Calculated properties

Compound & Theory & Ground-state exciton binding energy including lattice screening [eV] & Phonon-screened radius of the lowest exciton [angstrom] & Relative reduction in the lowest exciton's binding energy due to phonon screening [%] & ħω_ph at 90% of cumulative ionic screening [meV] \\
\hline
cubic CsK2Sb & r2SCAN+rVV10 & 0.0201 & 28.8 & 58 & 16 \\